Crystal & Symmetry & Method & Electronic contribution to the dielectric constant from r2SCAN \\
\hline
GaLuO$_4$Zn & #10 & r²SCAN & 3.91 \\
CuInSnSe4 & I-4 & r²SCAN & 9.02 \\
Mg$_2$N$_2$Sr & #164 & r²SCAN & 5.34 \\
BLiO$_4$Zn$_2$ & #31 & r²SCAN & 3.35 \\